Simulation summary

Task: estimate the r2SCAN meta-GGA result for orthorhombic ZrZnAl (space group Imma, orthorhombic).
Answer: net magnetic moment 0.00 μB/formula unit

Q: What does r2SCAN meta-GGA give for cubic NaReF6 (space group Fm-3m, cubic) (remark: other calculations of this phase find no net moment)?
A: The net magnetic moment is 2.00 μB/formula unit.

Q: What does r2SCAN meta-GGA give for Cu6GaO8 (space group Fm-3m)?
A: The net magnetic moment is 1.00 μB/formula unit.

Q: What does r2SCAN meta-GGA give for hexagonal Nb3N4 (space group P6_3/m, hexagonal)?
A: The net magnetic moment is 0.00 μB/formula unit.